First-principles data

r2SCAN, against HSE06's band edges run on tetragonal ordered Ga₀.₇₅Al₀.₂₅P (space group I4̄2m), Mn substituting for Al (Mn_Al) finished: position of the defect's donor level below E_CBM = 1.99 eV, acceptor level above the VBM = 0.76 eV, min(E_T − E_V, E_C − E_T) for the deepest defect level = 0.76 eV
r2SCAN+rVV10 with HSE06 band edges run on Zn₃P₂(100) [P4₂/nmc] with a SiGe(110) [F4̄3m] overlayer finished: VBO (SiGe − Zn₃P₂) = 0.341 eV, CBO (SiGe − Zn₃P₂) = 0.178 eV
DFT (r2SCAN) run on tetragonal CuPt₃Ba₂Sb₄ (space group P4̄m2) finished: C_abs/V of a small sphere in water (400–700 nm) = 21 μm²/μm³, C_abs/V of a small sphere in water (700–1350 nm) = 8.4 μm²/μm³
TM run on tetragonal Mg₂SrP₂ (space group I4/mmm) finished: calculated minimum direct band gap = 1.304 eV
PBEsol+SOC run on Gd4MnFe3Si4 (space group I-42m) finished: net spin moment = 2.52 μB per atom
optPBE-vdW run on cubic AlAu₂ (space group Fm3̄m), (110) slab, t_film = 17.0 Å finished: E_vac − E_F = 4.78 eV
DFT (r2SCAN) run on monoclinic PtNa₂Cl₂F₄ (space group C2/m) finished: valence-band separation E_v1 − E_v2 = 0.23 eV
RPA, on RPBE's structures run on orthorhombic Al₂Ni₃Ca (space group Cmmm), (010) slab, sites: 2 finished: CO adsorption energy (RPA) = -1.54 eV